Simulation summary

* In₂MnBr₆Cl₂ in C2/m, No. 12: r2SCAN+U+rVV10 separation of the two highest valence bands in the VBM spin channel 0.20 eV
* TiOF in Pmmn: r2SCAN+U+rVV10 separation of the two highest valence bands in the VBM spin channel 0.00 eV
* TlNiAsO4 in R-3: r2SCAN+U separation of the two highest valence bands in the VBM spin channel 0.01 eV
* Ba₂NiB₂O₆ in C2/m, No. 12: r2SCAN+U separation of the two highest valence bands in the VBM spin channel 0.02 eV
* CsPuO₅C in P6₃/mmc, No. 194: r2SCAN meta-GGA separation of the two highest valence bands in the VBM spin channel 0.00 eV
* CoZnTe₃O₈ in C2, No. 5: r2SCAN+U separation of the two highest valence bands in the VBM spin channel 0.02 eV
* Na2PuBr5 in Cmcm: r2SCAN+rVV10 separation of the two highest valence bands in the VBM spin channel 0.00 eV, energy distance to the opposite-spin VBM 1.39 eV
* CaBa₂F₈ in Cm, No. 8: r2SCAN meta-GGA separation of the two highest valence bands in the VBM spin channel 0.10 eV, energy distance to the opposite-spin VBM 0.08 eV